Simulation summary

Cs<sub>2</sub>PaU<sub>2</sub>S<sub>6</sub> [C2/m]; r²SCAN+rVV10; magnetic moment per atom: 0.64 μB per atom